Computed values

[DFT-LDA] Pd₂PtFe₉ [No. 65] (remark: another spin order may be lower): total magnetic moment = 22.57 μB per formula unit
[r2SCAN+rVV10] Rb₃Ge₂Br₇ [No. 14]: magnetic moment per formula unit = 0.00 μB
[PBE+U] BiCr₃Ag₂O₈ [No. 166] (remark: another spin order may be lower): magnetic moment = 7.81 μB per formula unit
[r²SCAN] AlRhTm [No. 62] (remark: 4f moments left out): total spin moment = 0.00 μB/formula unit
[r²SCAN] CuGdKI₅ [No. 15]: magnetic moment per formula unit = 7.00 μB
[r²SCAN] MgZnO2 [P4/nmm]: total spin moment = 0.00 μB per formula unit
[r²SCAN] Ti₃Hf₂MgN₆ [No. 12]: net magnetic moment = 0.00 μB per formula unit
[GGA-PBEsol] Ti4NbCo5 [P4/mmm] (remark: doubtful): total spin moment per formula unit = 0.49 μB
[r²SCAN] GaCoFe [No. 164]: total magnetic moment = 3.92 μB per formula unit
[r²SCAN] LuY2Ni [Pnma]: net moment = 0.57 μB/formula unit
[r2SCAN+rVV10] BaTa2O5F2 [I4/mmm]: magnetic moment per formula unit = 0.00 μB
[r²SCAN] Hg₂Li [No. 180]: magnetic moment = 0.00 μB/formula unit
[r²SCAN] GaMgGd [No. 189] (remark: the magnetic order is undecided): magnetic moment = 0.00 μB per formula unit
[GGA-PBEsol] FeBi₂TiO₆ [No. 12] (remark: doubtful; another spin order may be lower): total spin moment = 1.49 μB per formula unit
[r2SCAN+U] 3R-AgNiO2 [R-3m]: magnetic moment = 1.0 μB per formula unit
[GGA-PBEsol] ZnNi₉Sb₂ [No. 123]: total magnetic moment = 0.41 μB per formula unit
[B3LYP] CuCl [Fm-3m]: total magnetic moment = 0.00 μB/formula unit
[HSE] M'-type TaTmO₄ (remark: 4f moments left out): total magnetic moment per formula unit = 0.00 μB
[r2SCAN+U+rVV10] VMg₂Cl₆ [No. 12]: total magnetic moment = 0.00 μB per formula unit
[r²SCAN] BeZnGa6As8 [F-43m]: total spin moment per formula unit = 0.00 μB
[WC] Ni₆ErYSi₄ [No. 191] (remark: not the ground state): magnetic moment = 2.72 μB/formula unit
[HSE] SnGe₇B₂₄ [No. 8]: total magnetic moment per formula unit = 0.00 μB
[r2SCANh] Li2HgS2 [I4/mmm]: net magnetic moment = 0.00 μB/formula unit
[r2SCAN+U] NiMgP₄O₁₂ [No. 15]: net moment per formula unit = 0.00 μB